Calculated properties

r2SCAN+rVV10 run on Ba3O2Te (space group Pmmn) finished: unit cell volume = 337.8 Å³, number of atoms in the cell = 12
r2SCAN+U run on trigonal V3Tl2O7 (space group P31c) finished: unit cell volume = 1167 Å³, number of formula units Z = 6, volume per atom = 16.21 Å³
MACE-MPA-0 (machine-learned potential) run on trigonal Cu3Ni2 (space group P-3m1) finished: unit cell volume = 65.41 Å³, number of formula units Z = 1, volume per atom = 13.08 Å³
DFT-PBEsol run on tetragonal ordered SrSe0.5Te0.5 (space group P4/mmm) finished: unit cell volume = 132.2 Å³, number of atoms in the cell = 4
DFT-r2SCAN run on monoclinic SnInAg5 (space group P2_1/m) finished: volume of the conventional unit cell (Z = 2) = 264.5 Å³
optB88-vdW run on orthorhombic Sr3SeTe2 (space group Immm) finished: conventional cell volume = 423.4 Å³, number of formula units Z = 2
DFT-r2SCAN run on CaMnC2O6 (space group R-3) finished: cell volume V (hexagonal axes, Z = 3) = 335.6 Å³, volume per atom = 11.19 Å³
DFT-PBE run on orthorhombic ScNbO4 (scandium niobate) (space group Cmc2_1) finished: unit cell volume (Z = 4) = 313.5 Å³